First-principles data

| Compound | Space group | System | Method | Remark | ΔE_sub [eV] |
|---|---|---|---|---|---|
| tetragonal LaFeSn₃ | I4mm | cobalt at the iron position (CoFe), 1 in 5 | GGA-PBEsol | - | -0.5 |
| rhombohedral VMo₄ | R3̄m | zirconium at the vanadium position (Zr_V), 1 in 7 | r²SCAN | doubtful | 0.6 |
| tetragonal CaMgP | I4/mmm | zinc at the magnesium position (ZnMg), 1 in 10 | r²SCAN | - | 0.5 |
| orthorhombic perovskite YGaO₃ | - | strontium at the yttrium position (SrY), 1 in 8 | MACE-MPA-0 (machine-learned potential) | - | 3.2 |
| thortveitite-type Ca₂As₂O₇ | - | phosphorus at the arsenic position (PAs), 1 in 6 | PET-OMat-S (machine-learned potential) | - | -3.8 |
| cubic Ti₄Co₇Ge₆ | Im3̄m | gallium at the cobalt position (GaCo) (6-fold site), 1 in 14 | PET-OMat-S (machine-learned potential) | - | 2.5 |
| In3AlP2As2 | Amm2 | N substituting for As, 1 in 8 | r²SCAN+SOC | doubtful: it includes the strain energy of another functional's geometry | 1.0 |
| MgRh3In2 | P-3m1 | Zn substituting for In, 1 in 12 | GGA-PBEsol | - | 0.4 |
| orthorhombic BaAg₂SiSe₂Te₂ | Fmm2 | bromine at the selenium position (BrSe), 1 in 8 | MACE-MPA-0 (machine-learned potential) | - | 0.0 |
| tetragonal RhPdIn₂ | P4/mmm | tin at the indium position (SnIn), 1 in 16 | PET-OMat-S (machine-learned potential) | - | 0.2 |
| triclinic Sc₅GeTe₅ | P1̄ | bromine at the tellurium position (BrTe) (site 3 of 3), 1 in 15 | GGA-PBEsol | - | -0.3 |
| CdZn2Se3 | Cc | P substituting for Se (site 3 of 3), 1 in 18 | r²SCAN+D3(BJ) | doubtful: it includes the strain energy of another functional's geometry | 2.3 |
| alpha-Pt₂Si | - | silver at the platinum position (AgPt), 1 in 16 | GGA-PBEsol | - | 1.7 |
| trigonal Ge₃N₄ | P31c | zinc at the germanium position (ZnGe) (site 1 of 2), 1 in 12 | MACE-MPA-0 (machine-learned potential) | - | 2.6 |
| monoclinic MgLaNi₂As₂ | C2/m | indium at the magnesium position (InMg), 1 in 4 | HSE | doubtful: it includes the strain energy of another functional's geometry | 1.3 |
| tetragonal Sr₂PtPd₃Ga₄ | P4̄m2 | lead at the gallium position (PbGa) (site 1 of 3), 1 in 16 | r²SCAN | - | 0.7 |
| rhombohedral CrGa₄ | R3̄m | tungsten at the chromium position (WCr), 1 in 5 | r²SCAN | - | 0.2 |
| orthorhombic Y₅Si₃ | Fmmm | aluminum at the silicon position (AlSi) (10-fold site), 1 in 12 | PET-OMAD-S (machine-learned potential) | - | 0.9 |
| tetragonal SrAuCuSi₂ | I4̄m2 | zinc at the copper position (ZnCu), 1 in 5 | GGA-PBEsol | - | 0.0 |
| Cd3Zn3Se2Te4 | P3m1 | Mn substituting for Zn (site 2 of 3), 1 in 9 | r²SCAN | - | -0.1 |
| tetragonal Cu₂ZnGeTe₄ | I4̄2m | tin at the germanium position (SnGe), 1 in 4 | r²SCAN+rVV10 | - | -0.3 |
| rhombohedral AsP₃ | R3 | antimony at the arsenic position (SbAs), 1 in 18 | DFT-LDA | doubtful: it includes the strain energy of another functional's geometry | 0.2 |
| rhombohedral Ta₃TiVC₅ | R3m | zirconium at the tantalum position (Zr_Ta) (site 3 of 3), 1 in 12 | r²SCAN+SOC | doubtful: the cells may differ in a second way, such as a distortion that only some of them made, so their differences needn't come from the stated change | -0.6 |
| tetragonal CuHg₂GaS₄ | I4̄ | indium at the mercury position (InHg) (site 1 of 2), 1 in 8 | r²SCAN+rVV10 | - | -0.2 |